compound & symmetry & case & theory & linear specific heat coefficient γ [mJ/(mol K²)] \\
\hline
rhombohedral Rh$_{3}$Te$_{2}$ (rhodium telluride) & R32, rhombohedral & - & PBEsol+DMFT & 8.770 \\
orthorhombic Sc$_{6}$Ru$_{4}$FeCo intermetallic & Pmmm, orthorhombic & 1:1 superlattice & PBEsol+DMFT & 70.13 \\
MnFeCoPt & I-4m2 & on the lattice of MnFeCoNi & PBEsol+DMFT & 33.252 \\
orthorhombic Ru$_{2}$Co$_{2}$NiAl$_{5}$ intermetallic & Amm2, orthorhombic & (010) face, 4.1-Å-thick slab & PBEsol+DMFT & 74.64 \\
ZrVS2Se2 & P2/m & sheet, 1 layer & PBEsol+DMFT & 29.118 \\
MoIrNiZn & I-4m2 & - & PBEsol+DMFT & 10.732 \\
MoPt3 & I4/mmm & - & PBEsol+DMFT & 8.088 \\
hexagonal Sr$_{2}$NiCuAs$_{2}$ (strontium nickel copper arsenide) & P$\bar{6}$m2, hexagonal & - & PBEsol+DMFT & 8.364 \\
tetragonal Mn$_{4}$VFeTi$_{2}$N$_{2}$ & I4/mmm, tetragonal & - & PBEsol+DMFT & 60.27 \\
SrCaNi8Sn4 & I422 & - & PBEsol+DMFT & 27.01 \\
NiCoPdMoGe2 & P4mm & 2/2 SL & PBEsol+DMFT & 13.932 \\
cubic Sc$_{2}$RuPt intermetallic & Fm$\bar{3}$m, cubic & - & PBEsol+DMFT & 2.624 \\
VTiSn2C4 & P3m1 & - & PBEsol+DMFT & 8.232 \\
orthorhombic Co$_{2}$Sn$_{3}$Pb intermetallic & Fmm2, orthorhombic & pressurized to 8 GPa & PBEsol+DMFT & 9.150 \\
orthorhombic TiZnAl intermetallic & Immm, orthorhombic & - & PBEsol+DMFT & 3.237 \\
Sc2TiO & P63/mmc & +2% biaxial strain in the (0001) plane & PBEsol+DMFT & 9.372 \\